DFT results

Calculations on the 99Ru Mössbauer spectrum of RuBi2Ba3O9 (#2) with r²SCAN yield an isomer shift at Ru nuclei with respect to a metallic Ru absorber of -0.02 mm/s, a signed quadrupole coupling constant (QCC) of Ru of 0.13 mm/s, an EFG Vzz (Ru) of 1.72 ×10²¹ V/m² and an EFG asymmetry (Ru) of 0.17.

Calculations on the 99Ru Mössbauer spectrum of PdRuAs (#216) with r²SCAN yield an isomer shift at Ru nuclei with respect to a metallic Ru absorber of -0.75 mm/s and a signed quadrupole coupling constant (QCC) of Ru of 0.00 mm/s.

With r²SCAN, we obtain for the 99Ru Mössbauer spectrum of V2RuB2 (P4/mbm) an isomer shift at Ru nuclei with respect to a metallic Ru absorber of 0.07 mm/s, a signed quadrupole coupling constant (QCC) of Ru of 0.82 mm/s, an EFG Vzz (Ru) of 10.6 ×10²¹ V/m² and an EFG asymmetry (Ru) of 0.00.

Calculations on the 99Ru Mössbauer spectrum of Ru2ScBa3O9 (#164) with r²SCAN yield an isomer shift at Ru nuclei with respect to a metallic Ru absorber of -0.17 mm/s and a signed quadrupole coupling constant (QCC) of Ru of -0.03 mm/s.

With r²SCAN, we obtain for the 99Ru Mössbauer spectrum of Cu2RuY3 (#123) an isomer shift at Ru nuclei with respect to a metallic Ru absorber of -0.11 mm/s, a signed quadrupole coupling constant (QCC) of Ru of 0.22 mm/s, an EFG Vzz (Ru) of 2.84 ×10²¹ V/m² and an EFG asymmetry (Ru) of 0.00.